Calculated properties

PBEsol predicts that Ni4O8SiSn (space group F-43m, #216) (at 2 gigapascals) has a lowest Γ-point phonon frequency excluding acoustic modes (imaginary reported as negative) of 138.9 1/cm. PBEsol predicts that Li2O3Pb (space group C2/c, #15) has a lowest Γ-point phonon frequency excluding acoustic modes (imaginary reported as negative) of 58.30 1/cm, a direction-averaged lattice contribution to the thermal conductivity at room temperature of 5.923 W/(m K) and an average lattice thermal conductivity of the isotopically pure crystal at room temperature of 5.941 W/(m K).